1. Pb2ZnF6 in I4/mmm, on the lattice of Ba2ZnF6: HSE06+BSE binding energy of the lowest direct exciton 0.728 eV, reflectance at 589 nm 9.579 %, refractive index at 589 nm 1.897
2. rhombohedral zirconium tantalum carbide ZrTa$_3$C$_4$ in R$\bar{3}$m: r²SCAN volume 11.5 Å³/atom
3. trigonal indium plutonium bromide InPu$_2$Br$_6$ in P$\bar{3}$1m: r2SCAN+U nearest neighbours (Pu–Br) 2.96 Å, nearest neighbours (In–Br) 3.32 Å
4. CaTiSe3 in Pm-3m: r2SCAN+rVV10 calculated band gap 0.00 eV
5. orthorhombic Sc-Ga compound ScGa in Cmmm: r²SCAN Neel temperature 122 K, mean field temperature 168 K, Curie Weiss temperature 84 K, magnon bandwidth 514 meV, fastest magnon speed 58 km/s
6. Ti3Nb2Rh2 in I4/mmm: r²SCAN wavelength (dip in reflectance) 460 nm, reflectance (dip in reflectance) 51 %
7. As in place of Si at the interface of Y3Si5(0001) on Si(111), 1.3×10¹⁴ per cm²: r²SCAN (remark: a lone dopant may differ; an idealized interface; this method failed its lab check) energy relative to the main interface site (in place of Si, in the interior of Y3Si5) -0.59 eV
8. Ca3Cu4Sn4 in Immm: r²SCAN field gradient Vzz (Cu) -2.06 ×10²¹ V/m², field gradient's asymmetry (Cu) 0.34, quadrupole coupling size (Cu) 11.0 MHz, highest NQR line (Cu) 5.58 MHz